| Crystal | Symmetry | Method | Remark | Result |
|---|---|---|---|---|
| Ca2Si5N8 | Cc, #9 | r²SCAN | - | elastic stiffness C44 109 GPa; elastic stiffness C55 107 GPa; elastic stiffness C66 79.0 GPa; elastic stiffness C15 5.5 GPa; elastic stiffness C25 -0.9 GPa; elastic stiffness C35 -20.0 GPa |
| Sc6SiSe3S2 | C2/m, #12 | r²SCAN | - | elastic stiffness C46 20.1 GPa |
| Sc3RhSi3 | C2/m, #12 | r²SCAN | - | elastic stiffness C46 -0.7 GPa |
| LaPt2Ga5 | Immm | r²SCAN | - | elastic stiffness C44 41.8 GPa; elastic stiffness C55 42.2 GPa; elastic stiffness C66 56.5 GPa |
| TiMo2Sn | Ama2, #40 | r²SCAN | - | elastic stiffness C11 367 GPa; elastic stiffness C12 109 GPa; elastic stiffness C13 112 GPa; elastic stiffness C22 305 GPa; elastic stiffness C23 163 GPa; elastic stiffness C33 308 GPa |
| C16H16CdN6O8 | P-1, #2 | r2SCAN+rVV10 | - | elastic stiffness C44 25.1 GPa; elastic stiffness C55 9.6 GPa; elastic stiffness C66 4.2 GPa; elastic stiffness C14 3.5 GPa; elastic stiffness C15 -0.2 GPa; elastic stiffness C16 0.1 GPa |
| Er3Pt4 | R-3 | r²SCAN | - | elastic stiffness C15 -4.0 GPa |
| stannic chloride (SnCl4) | P21/c, #14 | r2SCAN+rVV10 | - | elastic stiffness C11 15.6 GPa; elastic stiffness C12 5.0 GPa; elastic stiffness C13 4.9 GPa; elastic stiffness C22 14.8 GPa; elastic stiffness C23 5.1 GPa; elastic stiffness C33 15.7 GPa |
| CuMn3Cr8Se16 | R3m, #160 | r²SCAN | - | elastic stiffness C11 114 GPa; elastic stiffness C12 58.0 GPa; elastic stiffness C13 55.1 GPa; elastic stiffness C33 116 GPa; elastic stiffness C44 25.2 GPa; elastic stiffness C14 -3.6 GPa |
| Lu2Cu(SO4)2(TeO3)2 | P-1, #2 | r²SCAN | - | elastic stiffness C44 32.7 GPa; elastic stiffness C55 25.5 GPa; elastic stiffness C66 33.0 GPa; elastic stiffness C14 -9.0 GPa; elastic stiffness C15 -8.8 GPa; elastic stiffness C16 2.1 GPa |
| Ba2MnTiSe6 | P-3m1, #164 | r2SCAN+rVV10 | elastically unstable | elastic stiffness C11 79.3 GPa; elastic stiffness C12 32.8 GPa; elastic stiffness C13 20.2 GPa; elastic stiffness C33 85.9 GPa; elastic stiffness C44 -3.4 GPa; elastic stiffness C14 -2.8 GPa |
| Sr2Ir3Sn | R-3m, #166 | r²SCAN | - | elastic stiffness C11 200 GPa; elastic stiffness C12 90.0 GPa; elastic stiffness C13 86.5 GPa; elastic stiffness C33 216 GPa; elastic stiffness C44 40.1 GPa; elastic stiffness C14 4.9 GPa |
| Ca6Ga2O | P21/c, #14 | r²SCAN | - | elastic stiffness C11 62.8 GPa; elastic stiffness C12 19.8 GPa; elastic stiffness C13 32.4 GPa; elastic stiffness C22 35.4 GPa; elastic stiffness C23 17.5 GPa; elastic stiffness C33 47.2 GPa |
| Sr2Mn2O4Te | Pnma, #62 | r²SCAN | - | elastic stiffness C11 121 GPa; elastic stiffness C12 36.7 GPa; elastic stiffness C13 55.9 GPa; elastic stiffness C22 142 GPa; elastic stiffness C23 40.0 GPa; elastic stiffness C33 119 GPa |
| Ti2NbAu | P4/mmm | r²SCAN | - | elastic stiffness C11 187 GPa; elastic stiffness C12 149 GPa; elastic stiffness C13 115 GPa; elastic stiffness C33 211 GPa; elastic stiffness C44 63.9 GPa; elastic stiffness C66 59.7 GPa |
| SrAl2Si2 | P-3m1 | r²SCAN | - | elastic stiffness C11 141 GPa; elastic stiffness C12 35.4 GPa; elastic stiffness C13 27.6 GPa; elastic stiffness C33 114 GPa; elastic stiffness C44 38.4 GPa; elastic stiffness C14 9.9 GPa |
| WRu3 | Pmmn, #59 | r²SCAN | - | elastic stiffness C44 154 GPa; elastic stiffness C55 174 GPa; elastic stiffness C66 171 GPa |
| BaAu2Al2 | C2/c, #15 | r²SCAN | - | elastic stiffness C44 24.3 GPa; elastic stiffness C55 25.1 GPa; elastic stiffness C66 39.6 GPa; elastic stiffness C15 -1.4 GPa; elastic stiffness C25 5.6 GPa; elastic stiffness C35 2.3 GPa |
| trinickel boride (Ni3B) | Pnma, #62 | r²SCAN | - | elastic stiffness C11 330 GPa; elastic stiffness C12 201 GPa; elastic stiffness C13 225 GPa; elastic stiffness C22 360 GPa; elastic stiffness C23 189 GPa; elastic stiffness C33 341 GPa |
| CuSbF5 | C2/c, #15 | r2SCAN+rVV10 | - | elastic stiffness C11 58.6 GPa; elastic stiffness C12 14.1 GPa; elastic stiffness C13 33.8 GPa; elastic stiffness C22 55.3 GPa; elastic stiffness C23 28.4 GPa; elastic stiffness C33 122 GPa |
| Fe3B | Cmcm | r²SCAN | - | elastic stiffness C11 299 GPa; elastic stiffness C12 150 GPa; elastic stiffness C13 166 GPa; elastic stiffness C22 305 GPa; elastic stiffness C23 169 GPa; elastic stiffness C33 354 GPa |
| wurtzite-stannite copper zinc tin sulfide | - | r²SCAN | - | elastic stiffness C44 27.3 GPa; elastic stiffness C55 25.3 GPa; elastic stiffness C66 29.4 GPa |
| MnPd9Sb2 | P4/mmm, #123 | r²SCAN | - | elastic stiffness C11 227 GPa; elastic stiffness C12 129 GPa; elastic stiffness C13 133 GPa; elastic stiffness C33 213 GPa; elastic stiffness C44 70.4 GPa; elastic stiffness C66 67.5 GPa |
| Ta6Mo2Rh | C2/m, #12 | r²SCAN | - | elastic stiffness C44 119 GPa; elastic stiffness C55 107 GPa; elastic stiffness C66 116 GPa; elastic stiffness C15 3.8 GPa; elastic stiffness C25 7.6 GPa; elastic stiffness C35 4.6 GPa |